Computed values

* PbGe (space group P6<sub>3</sub>mc, #186), on the lattice of SnGe: BLYP density of states within about 0.2 eV of the Fermi level 0.095 states/eV per atom
* FeCo2Ga (space group Fm-3m): SOGGA density of states within about 0.2 eV of the Fermi level 0.290 states/eV per atom, mean Fermi velocity 5.849 10⁵ m/s, spin polarisation near the Fermi level 49.64 %, largest spin moment on one atom 2.723 μB
* orthorhombic Zr2CuB2 (space group Cmmm, no. 65): DFT-LDA density of states within about 0.2 eV of the Fermi level 0.521 states/eV per atom
* MnSeF (space group P3m1, #156), +2.25% shear strain between [11-20] and [1-100]: DFT-LDA density of states within about 0.2 eV of the Fermi level 0.440 states/eV per atom, mean Fermi velocity 2.640 10⁵ m/s, spin polarisation near the Fermi level 64.09 %, largest spin moment on one atom 3.821 μB, energy relative to the unstrained cell 0.645 meV/atom, shear stress 0.561 GPa
* RuO<sub>2</sub> (space group P4<sub>2</sub>/mnm, #136), +1.5% shear strain between [110] and [001]: r2SCAN meta-GGA density of states within about 0.2 eV of the Fermi level 0.510 states/eV per atom, energy relative to the unstrained cell 0.891 meV/atom, shear stress 1.827 GPa
* SnCN2 (space group R-3m), on the lattice of ZnCN2: optB86b-vdW density of states within about 0.2 eV of the Fermi level 0.153 states/eV per atom, mean Fermi velocity 6.583 10⁵ m/s
* Sc<sub>2</sub>ZrTaN<sub>4</sub> (space group P2/m, #10), +0.75% uniaxial strain along [001]: r2SCAN meta-GGA density of states within about 0.2 eV of the Fermi level 0.273 states/eV per atom, energy relative to the unstrained cell 0.722 meV/atom, uniaxial stress, positive in tension 2.962 GPa
* YAu<sub>3</sub>(001) (space group Pmmn, #59), 15.3 Å film: MVS density of states within about 0.2 eV of the Fermi level 0.514 states/eV per atom
* IrPt4Al5 (space group P4/mmm): DFT-LDA density of states within about 0.2 eV of the Fermi level 0.377 states/eV per atom
* BaLa<sub>2</sub>SnO<sub>6</sub> (space group P4/mmm, #123): DFT-LDA density of states within about 0.2 eV of the Fermi level 0.611 states/eV per atom
* Mg<sub>2</sub>Sc<sub>3</sub>Cu (space group P4/mmm, #123): DFT (PBEsol) density of states within about 0.2 eV of the Fermi level 1.009 states/eV per atom, Drude plasma energy (mean over directions) 3.305 eV, Drude plasma energy (in the basal plane) 3.707 eV, Drude plasma energy (along c) 2.297 eV, resistivity times mean free path, ρλ (mean over directions) 16.10 10⁻¹⁶ Ω m², resistivity times mean free path, ρλ (in the basal plane) 13.06 10⁻¹⁶ Ω m²
* fcc Au, -3% biaxial strain in the (111) plane: N12 density of states within about 0.2 eV of the Fermi level 0.273 states/eV per atom, mean Fermi velocity 13.90 10⁵ m/s, Drude plasma energy (mean over directions) 9.096 eV, Drude plasma energy (in the basal plane) 9.178 eV, Drude plasma energy (along c) 8.928 eV, resistivity times mean free path, ρλ (mean over directions) 8.365 10⁻¹⁶ Ω m²; vs experiment: unstrained Au (Fm-3m): plasma energy = 9.06 eV (Drude fit to measured dielectric function), plasma energy = 9.03 eV, plasma energy = 8.6 eV (Drude model)
* TiRuRhAl (space group F-43m), +2.4% biaxial strain in the (110) plane: r2SCAN meta-GGA density of states within about 0.2 eV of the Fermi level 0.065 states/eV per atom, energy relative to the unstrained cell 19.69 meV/atom, mean in-plane stress, positive in tension 9.346 GPa
* Rh2Ni3 (space group Immm), -1.5% biaxial strain in the (100) plane: HSE03 density of states within about 0.2 eV of the Fermi level 0.418 states/eV per atom, spin polarisation near the Fermi level -47.36 %, largest spin moment on one atom 1.157 μB, energy relative to the unstrained cell -12.30 meV/atom, mean in-plane stress, positive in tension -3.209 GPa
* ZrTi2Ru (space group P4mm): DFT-LDA density of states within about 0.2 eV of the Fermi level 1.318 states/eV per atom, mean Fermi velocity 2.694 10⁵ m/s
* Y<sub>3</sub>ZnGa<sub>3</sub>Ge<sub>2</sub> (space group P-62m, #189): HSE12 density of states within about 0.2 eV of the Fermi level 0.226 states/eV per atom